Calculated properties

Formula & Symmetry & System & Functional & Result \\
\hline
NiAlGe & F-43m & +2.4% uniaxial strain along [110], other dimensions held & rev-vdW-DF2 & lowest optical phonon at the zone centre (negative if imaginary) 178.9 cm⁻¹ \\
holmium manganese aluminum carbide (HoMn$_{2}$Al$_{2}$C) & P4/mmm & - & r2SCAN+DMFT at 600 K with a fixed double counting & resistivity's change with a tenth of the assumed scattering rate 37 %; paramagnet's electronic thermal conductivity at 600 K by DMFT 10.7 W/(m K) \\
intermetallic CuAu$_{6}$ & P4/mmm & - & r2SCAN & permittivity at 633 nm (ε1) -10; permittivity at 633 nm (ε2) 9.4 \\
intermetallic FeIr$_{2}$Ga$_{3}$ & P4/mmm & - & vdW-DF2 & volume 14.9 Å³/atom \\
ordered Cd$_{0.4}$Zn$_{0.6}$Se & I-4m2 & +2.4% equibiaxial strain in (001) & r2SCAN+D3(BJ) & theoretical band gap 1.40 eV \\
SiSe$_{2}$ & P2$_{1}$/c & Si on the Se site, 4e Wyckoff site, (x, y, z) = (0.49, 0.19, 0.73) & HSE06 & transition level above valence band (+2/+1) 0.21 eV; transition level below conduction band (+2/+1) 3.03 eV; transition level above valence band (+1/0) 0.93 eV; transition level below conduction band (+1/0) 2.32 eV; transition level above valence band (0/-1) 2.24 eV; transition level below conduction band (0/-1) 1.00 eV \\
intermetallic NbW$_{4}$ & I4/m & - & HSE06 & volume 16.1 Å³/atom \\
intermetallic Zr$_{3}$Ta & Pmmn & - & r2SCAN & states at Fermi level with spin-orbit coupling 0.88 per eV per atom; cohesive energy with spin-orbit coupling 5.95 eV/atom \\
C$_{20}$H$_{14}$F$_{4}$O$_{4}$ & P-1 & - & r2SCAN+rVV10 & electron mass (at 2° from [1−10]) 13 m_e \\
potassium protactinium telluride (KPaTe$_{2}$) & R-3m & - & r2SCAN+rVV10 & volume 35.2 Å³/atom \\
Ga$_{2}$Al$_{6}$N$_{6}$AsP & Cm & +1% [100] uniaxial strain & HSE06 & theoretical smallest direct gap 0.356 eV \\
CaSF & C2/m & - & r2SCAN & lowest optical phonon at the zone centre (negative if imaginary) 82.88 cm⁻¹ \\
lanthanum lutetium gold oxide (La$_{3}$LuAu$_{4}$O$_{4}$) & I4mm & - & r2SCAN+D3(BJ) & volume 19.4 Å³/atom \\
intermetallic Sc$_{3}$CoAl & C2/m & - & r2SCAN & formation energy -0.27 eV/atom \\
hafnium indium phosphide (Hf$_{2}$InP) & P6$_{3}$/mmc & - & r2SCAN & theoretical band gap 0.00 eV \\
intermetallic Ag$_{2}$CuIn & I4/mmm & in the unit cell of Pd$_{2}$CuIn & PBEsol & lowest optical phonon at the zone centre (negative if imaginary) 128.4 cm⁻¹ \\